Computed values

1. rhombohedral Co1 Fe1 (R-3m): GGA-PBEsol magnetic moment 3.85 μB per formula unit
2. tetragonal Ca1 P3 Pd4 (P4/mmm): r²SCAN M_tot 0.00 μB per formula unit